DFT results

Compound  Symmetry  Functional  Remark  Result
Zn₂Rb₂OSeS  Cm, monoclinic  DFT-HSE06  -  unit cell volume 329.3 Å³; number of atoms in the cell 14
Y2TaNbSn2  P-4m2  DFT-HSE06  -  unit cell volume (6 atoms) 142.5 Å³
MoS2  Pm  DFT-PBE  -  unit cell volume (Z = 6) 351.4 Å³
PdO₂F  C222₁, orthorhombic  DFT-r2SCAN  -  unit cell volume 183.9 Å³; number of atoms in the cell 16; volume per atom 11.49 Å³
Fe₄Cs₂SbP₃  Amm2, orthorhombic  PET-OMat-S (machine-learned potential)  -  unit cell volume 447.9 Å³; number of formula units Z 2
Hf2Si3C5  Imm2  DFT-r2SCAN  -  unit cell volume (Z = 2) 229.9 Å³
RhY₄LiSi₄  C2/m, monoclinic  DFT-r2SCAN  -  unit cell volume 804.0 Å³; number of atoms in the cell 40; volume per atom 20.10 Å³
SiSn  P3m1, trigonal  DFT-PBEsol  -  unit cell volume 538.0 Å³; number of atoms in the cell 20
MnW₃  Cmmm, orthorhombic  DFT-r2SCAN  -  unit cell volume (8 atoms) 121.2 Å³
La₆SbP₂Se₃  C2/m, monoclinic  r²SCAN+rVV10  -  unit cell volume 698.2 Å³; number of atoms in the cell 24
Al₂PSb  P3m1, trigonal  DFT-r2SCAN  -  unit cell volume 98.91 Å³; number of formula units Z 1
Pt₄Lu₃  R-3, rhombohedral  DFT-r2SCAN  -  unit cell volume (hexagonal axes) 810.6 Å³; number of formula units Z 6
KAtF₂  R-3m, rhombohedral  DFT-r2SCAN  -  unit cell volume (hexagonal axes, Z = 3) 321.8 Å³
AlNaMg₂Te₄  I-42m, tetragonal  vdW-DF3-opt2  -  unit cell volume 542.8 Å³; number of formula units Z 2
CdZn2O3  Cc  DFT-HSE06  -  unit cell volume (Z = 4) 317.3 Å³; volume per atom 13.22 Å³
Hf₂BiKO₆  Amm2, orthorhombic  SevenNet-l3i5 (machine-learned potential)  -  unit cell volume (20 atoms) 288.2 Å³; volume per atom 14.41 Å³
CsGa2H3P2O10  P21/c  DFT-r2SCAN  -  unit cell volume 434.5 Å³; number of atoms in the cell 36
AgCo  P-6m2, hexagonal  SevenNet-l3i5 (machine-learned potential)  -  unit cell volume 29.18 Å³; number of atoms in the cell 2
Cd2SrBr6  P-62m  vdW-DF3-opt1  -  unit cell volume (Z = 1) 240.6 Å³
FeYB  P4/nmm, tetragonal  rMS-RPBEl  doubtful  unit cell volume 95.80 Å³; number of formula units Z 2
Ca₂BaO₃  P2/m, monoclinic  DFT-r2SCAN  -  unit cell volume 1271 Å³; number of formula units Z 13
AlGa₅P₃Sb₃  R3, rhombohedral  DFT-PBEsol  -  unit cell volume (hexagonal axes, Z = 3) 874.5 Å³
TiHf₂Te₆  P-3m1, trigonal  rVV10  -  unit cell volume (9 atoms) 271.4 Å³
MgAs₂  I4₁22, tetragonal  DFT-r2SCAN  -  unit cell volume (12 atoms) 289.8 Å³; volume per atom 24.15 Å³
lutetium aluminum garnet (LuAG)  -  DFT-HSE06  -  unit cell volume (Z = 8) 1688 Å³; volume per atom 10.55 Å³
ZnHgCd₂Te₄  Pm, monoclinic  DFT-HSE06  -  unit cell volume 269.5 Å³; number of atoms in the cell 8; volume per atom 33.69 Å³
Co₂CuRbBr₈  P-3, trigonal  r²SCAN+U+rVV10  -  unit cell volume (12 atoms) 331.9 Å³; volume per atom 27.66 Å³
TaHfLa₂O₇F  P-1, triclinic  DFT-HSE06  -  unit cell volume (Z = 2) 335.8 Å³; volume per atom 13.99 Å³
RuC₂  Pmmn, orthorhombic  DFT-PBE  doubtful: it relaxed to a cell whose proportions differ from the given one's by over 8%  unit cell volume (6 atoms) 58.71 Å³
AlGaLuGdO₆  I4₁/a, tetragonal  DFT-HSE06  -  unit cell volume 1906 Å³; number of atoms in the cell 160
Al₄CuNi₂Co  Pmmm, orthorhombic  DFT-r2SCAN  -  unit cell volume 95.15 Å³; number of atoms in the cell 8; volume per atom 11.89 Å³
Co4HfZrSi4  C2/m  DFT-PBE  -  unit cell volume 271.3 Å³; number of atoms in the cell 20